Crystal; Symmetry; Method; Result
Mn3Sb2O4I4; Cmce; hybrid DFT (HSE06); calculated single-layer band gap 3.01 eV
InSbSeS2; P21/m, No. 11; r²SCAN+rVV10; "calculated single-layer band gap 1.78 eV; calculated E_g,dir (monolayer) 1.84 eV; calculated energy gap of an isolated layer including spin–orbit effects 1.74 eV"
Pd2ZrSe3; P21/m, No. 11; r²SCAN+rVV10; calculated single-layer band gap 0.00 eV
SnSiSe3; P21/c; hybrid DFT (HSE06); calculated single-layer band gap 2.50 eV
zinc telluride; P-3m1, No. 164; hybrid DFT (HSE06); calculated single-layer band gap 1.94 eV
Ag(BF4)2; C2/m, No. 12; r²SCAN+rVV10; calculated single-layer band gap 1.09 eV
copper(II) selenite; C2/m, No. 12; hybrid DFT (HSE06); calculated single-layer band gap 3.47 eV
NiTeO4; Imma, No. 74; r²SCAN+U+rVV10; "calculated single-layer band gap 1.69 eV; calculated E_g,dir (monolayer) 1.91 eV; calculated energy gap of an isolated layer including spin–orbit effects 1.69 eV"